SnYLa2N (space group P4/mmm, #123) | r²SCAN+rVV10 | resistivity times mean free path along worst axis 15.2 ×10⁻¹⁶ Ω m²
SnGeSSe (space group P2/m, #10) | MACE-MPA-0 (machine-learned potential) | shear modulus (Hill average) 25.06 GPa | Young's modulus (Hill average) 65.75 GPa | Poisson's ratio (Hill average) 0.312 | longitudinal speed of sound in a polycrystal 4.173 km/s | transverse speed of sound in a polycrystal 2.183 km/s | elastic Debye temperature 252.5 K
In2Eu2Sr2N (space group I4_1/amd, #141) | r²SCAN+rVV10 | bulk modulus 42 GPa
CuNiCa2 (space group P2_1/m, #11) | r²SCAN | shear modulus 23.1 GPa | Young's modulus 58.8 GPa | Poisson ratio 0.27 | density 3.74 g/cm³ | hydrostatic bulk modulus 42.9 GPa | universal anisotropy index 0.34
SnGeN2 (space group I-42d, #122) | HSE | lowest optical phonon at the zone centre (negative if imaginary) -272.7 cm⁻¹
Ge4SnSTe4 (space group R-3m) | r²SCAN | volume 26 Å³/atom
InAu3CuPd5 (space group C2/m, #12), (40-3) slab | r²SCAN | surface energy 1.2 J/m2
ScSrO (space group P2/m, #10) | r²SCAN | magnetic moment 0.1 μB/atom
Al5CuTi4 (space group P3m1, #156), neutral v_Al center (site 4 of 5), supercell of 40 atoms | r²SCAN | mean outward shift of the defect site's first shell of neighbours -0.001 Å | largest shift of a host atom 0.065 Å
β-Ga2O3, Co diffusing interstitially, +3 charge state | RPA+ on HSE06's orbitals (remark: r2SCAN's barrier changed by -0.31 eV from the smaller supercell to the larger, so it may not be converged in the cell's size; At the highest saddle the closed shell isn't the lowest electronic state; If the spin changes on the way, to 4 unpaired electrons, the barrier in r2SCAN in the smaller cell could be as low as 1.05 eV; In r2SCAN, in the smaller cell, this record's own spin lies at only 0.96 eV at the highest saddle of the path with 4 unpaired electrons; If the spin changes on the way, to 2 unpaired electrons, the barrier in r2SCAN could be as low as 0.83 eV; If the spin changes on the way, to 2 unpaired electrons, the barrier in HSE06 could be as low as 0.78 eV; In r2SCAN, in the smaller cell, this record's own spin lies at only 0.80 eV at the highest saddle of the path with 2 unpaired electrons; r2SCAN's value in the smaller cell, where this and the later corrections are taken, differs from the larger cell's by 0.31 eV; this method missed its lab check) | migration barrier (along [0 1 0]) 1.82 eV
ZnRhNb2 (space group Pmmm, #47) | r²SCAN | electrons per atom (filled shells, Nb 4d) 4.4 | band centre from the Fermi level (filled shells, Nb 4d) -2.21 eV | electrons per atom (filled shells, Rh 4d) 8.3 | band centre from the Fermi level (filled shells, Rh 4d) -2.98 eV | electrons per atom (filled shells, Zn 3d) 9.9 | band centre from the Fermi level (filled shells, Zn 3d) -7.32 eV
B1 ZrC, C 1s XPS peak | HSE | binding energy from the Fermi level 281.02 eV